Calculated properties

## (010) CdN$_2$Si surface (space group Pna2$_1$, no. 33), thickness t = 10.0 Å
SCAN+rVV10 results
remark: doubtful: it includes the strain energy of another functional's geometry
surface energy: 2.11 J/m²